First-principles data

With M06, we obtain for NaAs₃O₄I₂ (Amm2) (at 8 GPa) a computed E_g (direct) of 2.993 eV.

Calculations on C₆H₁₈AlCl₃N₂ (Pnma) with HSE06+D3 yield a computed E_g (direct) of 7.430 eV.

Calculations on the (001) surface of CsBH4 (F-43m) (14.4 Å film) with HSE06 yield a computed E_g (direct) of 6.668 eV.

With CAM-B3LYP, we obtain for CdBeSSe (P-4m2) a computed E_g (direct) of 5.510 eV.